Calculated properties

Na3Al(BO3)2 (P-3) by r²SCAN -> conventional cell volume 125.2 Å³, number of atoms in the cell 12, volume per atom 10.43 Å³
TaN (P-62m) by PET-MAD-S 1.6 (machine-learned potential) -> unit cell volume (6 atoms) 68.71 Å³, volume per atom 11.45 Å³
c-BN by PBEsol -> volume of the conventional unit cell (8 atoms) 46.94 Å³, volume per atom 5.868 Å³
Ga2AlAs3 (Imm2) by PBE -> unit cell volume 286.2 Å³, number of formula units Z 2
ordered Hf0.5Zr0.5SiO4 (Pmmm) by r²SCAN -> cell volume (12 atoms) 125.3 Å³
Ca6PbSBr6Cl6 (R-3) by r²SCAN -> cell volume V (hexagonal axes) 1852 Å³, number of formula units Z 3, volume per atom 30.86 Å³
ZnSeO3 (Pbca) by r2SCAN+D4 -> conventional cell volume 529.2 Å³, number of formula units Z 8, volume per atom 13.23 Å³
CsRbInBr5 (Pmmm) by SevenNet-l3i5 (machine-learned potential) -> unit cell volume (Z = 1) 343.5 Å³, volume per atom 42.94 Å³
HfTi2GeO8 (Pm) by PBE -> cell volume (Z = 1) 209.2 Å³, volume per atom 17.44 Å³
Ti3Zr (Cmmm) by PET-OMat-S (machine-learned potential) -> conventional cell volume 150.5 Å³, number of formula units Z 2
Sn3Ge2Si (I-4m2) by PBEsol -> volume of the conventional unit cell (12 atoms) 336.3 Å³
RbWBr6 (R-3m) by r²SCAN -> conventional cell volume (hexagonal axes) 803.5 Å³, number of atoms in the cell 24
Mg2Hg3Te3SSe (C222_1) by r²SCAN -> cell volume 1247 Å³, number of formula units Z 4
W3Co2Al3 (P-62m) by EAM (force field) -> unit-cell volume (8 atoms) 128.3 Å³
TiAgZn (P-6m2) by LDA -> cell volume V 44.61 Å³, number of formula units Z 1
Ta3W (Pm-3n) by r2SCAN+SOC -> cell volume V (8 atoms) 142.0 Å³
Pd7Cu (Fm-3m) by PBEsol -> unit-cell volume 454.4 Å³, number of atoms in the cell 32
ordered Hf0.25Zr0.75O2 (P-42m) by PET-OMat-S (machine-learned potential) -> unit cell volume (12 atoms) 137.7 Å³
Hf3ZrO8 (P-42m) by PBEsol -> unit cell volume (12 atoms) 130.4 Å³
LiBN (Immm) by r2SCAN+rVV10 -> unit cell volume (12 atoms) 109.1 Å³
Li2UHf2Se6 (C2/m) by r²SCAN -> unit cell volume 512.4 Å³, number of formula units Z 2
SiC (P4_2/mnm) by GAM -> unit cell volume (8 atoms) 85.12 Å³, volume per atom 10.64 Å³
Ni9Ga2Sn (P4/mmm) by r²SCAN -> unit-cell volume 139.0 Å³, number of atoms in the cell 12
Rb3TaSeTe3 (R3m) by HSE06 -> unit cell volume (hexagonal axes) 1031 Å³, number of formula units Z 3